Calculated properties

We ran r2SCAN+U on Li2MnP4O12 (space group Pnma) and found that its energy above the hull (EAH) is 10 meV/atom and its density is 2.88 g/cm3.

We ran r2SCAN meta-GGA on BaCu3InS4 (space group Ama2) and found that its energy above the hull (EAH) is 12 meV/atom, its cohesive energy per atom is 4.01 eV atom⁻¹ and its density is 4.99 g/cm3.

We ran r2SCAN meta-GGA on ErAsTe (space group Pnma) (remark: 4f levels left out) and found that its energy above the hull (EAH) is 0.0 meV/atom, its density is 8.28 g/cm3 and its heat of formation with spin-orbit effects included is -1.317 eV atom⁻¹.

When Na2TmWO8P (space group Ibca, orthorhombic) is calculated with r2SCAN meta-GGA (remark: 4f levels left out), the energy above the hull (EAH) is 22 meV/atom, the density is 5.08 g/cm3 and the heat of formation with spin-orbit effects included is -2.772 eV atom⁻¹.

When ZrRb2O3 (space group Cmcm, orthorhombic) is calculated with r2SCAN meta-GGA, the energy above the hull (EAH) is 0.0 meV/atom, the cohesive energy per atom is 5.28 eV atom⁻¹ and the density is 4.39 g/cm3.

When CdPb3I2Cl6 (space group C2/m, monoclinic) is calculated with r2SCAN+rVV10, the energy above the hull (EAH) is 90 meV/atom, the cohesive energy per atom is 2.97 eV atom⁻¹, the density is 5.03 g/cm3 and the heat of formation with spin-orbit effects included is -1.113 eV atom⁻¹.

We ran r2SCAN meta-GGA on InSiO3 (space group P-31m, trigonal) and found that its energy above the hull (EAH) is 74 meV/atom, its cohesive energy per atom is 5.49 eV atom⁻¹ and its density is 4.75 g/cm3.

We ran r2SCAN+U on PuCa6O8 (space group Fm-3m, cubic) and found that its energy above the hull (EAH) is 81 meV/atom and its density is 4.53 g/cm3.

We ran r2SCAN+U on Fe2AcYO6 (space group Cm, monoclinic) and found that its energy above the hull (EAH) is 47 meV/atom, its density is 7.19 g/cm3 and its heat of formation with spin-orbit effects included is -2.811 eV atom⁻¹.

We ran r2SCAN+rVV10 on BaBS3 (space group P1, triclinic) and found that its energy above the hull (EAH) is 97 meV/atom, its cohesive energy per atom is 4.79 eV atom⁻¹ and its density is 3.23 g/cm3.

When SnZnSr2Se5 (space group Cmc21, orthorhombic) is calculated with r2SCAN+rVV10, the energy above the hull (EAH) is 37 meV/atom, the cohesive energy per atom is 3.86 eV atom⁻¹, the density is 5.35 g/cm3 and the heat of formation with spin-orbit effects included is -1.353 eV atom⁻¹.

When KYCu2O4 (space group P4/mmm) is calculated with r2SCAN meta-GGA, the energy above the hull (EAH) is 6 meV/atom, the cohesive energy per atom is 4.91 eV atom⁻¹ and the density is 5.09 g/cm3.

When BaTi4N6 (space group Cmcm) is calculated with r2SCAN meta-GGA, the energy above the hull (EAH) is 137 meV/atom, the cohesive energy per atom is 6.00 eV atom⁻¹ and the density is 5.43 g/cm3.

We ran r2SCAN+rVV10 on KSmMgCl6 (space group P-31c) (remark: 4f levels left out) and found that its energy above the hull (EAH) is 48 meV/atom and its density is 2.72 g/cm3.

When monoclinic BiBaO3 (space group C2/m, monoclinic) is calculated with r2SCAN meta-GGA, the energy above the hull (EAH) is 0.0 meV/atom, the cohesive energy per atom is 4.56 eV atom⁻¹, the density is 7.90 g/cm3 and the heat of formation with spin-orbit effects included is -1.897 eV atom⁻¹. When BiBaO3 (orthorhombic) is measured, the density is 7.88 g/cm³.

When C4H5CuN2S3 (space group P21/c, monoclinic) is calculated with r2SCAN+rVV10, the energy above the hull (EAH) is 188 meV/atom, the cohesive energy per atom is 4.40 eV atom⁻¹ and the density is 2.18 g/cm3.

When AlSe (space group C2/m, monoclinic) is calculated with r2SCAN+rVV10, the energy above the hull (EAH) is 33 meV/atom, the cohesive energy per atom is 4.02 eV atom⁻¹ and the density is 3.49 g/cm3.

We ran r2SCAN+rVV10 on Ga2SrCl8 (space group P2/c, monoclinic) and found that its energy above the hull (EAH) is 0.0 meV/atom, its cohesive energy per atom is 3.52 eV atom⁻¹ and its density is 2.82 g/cm3.

When ZrAs8O18 (space group C2/c) is calculated with r2SCAN meta-GGA, the energy above the hull (EAH) is 0.0 meV/atom, the cohesive energy per atom is 4.50 eV atom⁻¹ and the density is 4.36 g/cm3.

We ran r2SCAN+rVV10 on NpSrTlBr6 (space group P-31c, trigonal) and found that its energy above the hull (EAH) is 78 meV/atom, its cohesive energy per atom is 3.84 eV atom⁻¹ and its density is 4.85 g/cm3.

When CoRb4Si2O7 (space group P-1, triclinic) is calculated with r2SCAN+U, the energy above the hull (EAH) is 26 meV/atom and the density is 3.61 g/cm3.

When Ni(NH3)2C2O4 (space group C2/c, monoclinic) is calculated with r2SCAN+U+rVV10, the energy above the hull (EAH) is 37 meV/atom and the density is 2.03 g/cm3.

We ran r2SCAN meta-GGA on AuAgBaF6 (space group C2, monoclinic) and found that its energy above the hull (EAH) is 73 meV/atom, its cohesive energy per atom is 3.69 eV atom⁻¹, its density is 5.94 g/cm3 and its heat of formation with spin-orbit effects included is -2.195 eV atom⁻¹.

We ran r2SCAN meta-GGA on BiSF (space group P63/mmc) and found that its energy above the hull (EAH) is 37 meV/atom, its cohesive energy per atom is 3.40 eV atom⁻¹, its density is 6.63 g/cm3 and its heat of formation with spin-orbit effects included is -1.213 eV atom⁻¹.

We ran r2SCAN+rVV10 on Rb4YAc3S8 (space group R-3m) and found that its energy above the hull (EAH) is 19 meV/atom, its cohesive energy per atom is 4.90 eV atom⁻¹, its density is 4.56 g/cm3 and its heat of formation with spin-orbit effects included is -2.163 eV atom⁻¹.

When Ba3Te4O11 (space group P-1, triclinic) is calculated with r2SCAN meta-GGA, the energy above the hull (EAH) is 0.0 meV/atom, the cohesive energy per atom is 4.53 eV atom⁻¹, the density is 5.42 g/cm3 and the heat of formation with spin-orbit effects included is -1.938 eV atom⁻¹.

When MnMg30CaO32 (space group P4/mmm, tetragonal) is calculated with r2SCAN+U, the energy above the hull (EAH) is 20 meV/atom and the density is 3.65 g/cm3.

We ran r2SCAN+rVV10 on C15H13ClN2O3 (space group P-1, triclinic) and found that its energy above the hull (EAH) is 195 meV/atom, its cohesive energy per atom is 5.12 eV atom⁻¹ and its density is 1.54 g/cm3.

When Al2Na2As3 (space group P21/c, monoclinic) is calculated with r2SCAN meta-GGA, the energy above the hull (EAH) is 0.0 meV/atom, the cohesive energy per atom is 3.20 eV atom⁻¹ and the density is 3.39 g/cm3.

We ran r2SCAN+rVV10 on Rb4Br3F (space group P2/c) and found that its energy above the hull (EAH) is 60 meV/atom, its cohesive energy per atom is 3.24 eV atom⁻¹ and its density is 3.53 g/cm3.

We ran r2SCAN meta-GGA on Cu2LiNaO4 (space group Cm, monoclinic) and found that its energy above the hull (EAH) is 45 meV/atom, its cohesive energy per atom is 3.90 eV atom⁻¹ and its density is 4.10 g/cm3.

We ran r2SCAN meta-GGA on Ca4OCl6 (space group P63mc, hexagonal) and found that its energy above the hull (EAH) is 0.0 meV/atom, its cohesive energy per atom is 4.57 eV atom⁻¹ and its density is 2.66 g/cm3.